DFT results

r2SCAN with independent particles and HSE06's gap, where absorption reaches 1 per μm predicts that RuIn3 [P42/mnm] (on the r2SCAN structure) (remark: by direct transitions alone, 0.58 eV above the indirect gap) has a theoretical optical band gap energy of 1.15 eV.
When CsB3O5 (P212121) is measured, the optical gap is 7.42 eV (absorption edge). G0W0 and the Bethe-Salpeter equation, for the lowest exciton, which may be dark or indirect predicts that caesium triborate (CsB3O5) [P212121, #19] (based on the r2SCAN crystal structure) has a theoretical optical band gap energy of 7.78 eV.
Experimentally, Dy2O3 (Ia-3) has a band gap of 5.0 eV. G0W0 and the Bethe-Salpeter equation, for the lowest exciton, which may be dark or indirect gives C-type dysprosium(III) oxide (based on the r2SCAN crystal structure) (remark: 4f levels left out) a theoretical optical band gap energy of 5.66 eV.
r2SCAN with independent particles and HSE06's gap, where absorption reaches 1 per μm predicts that tetragonal scheelite bismuth orthovanadate [I41/a, #88] (based on the r2SCAN crystal structure) (remark: by direct transitions alone, 0.08 eV above the indirect gap) has a theoretical optical band gap energy of 3.37 eV.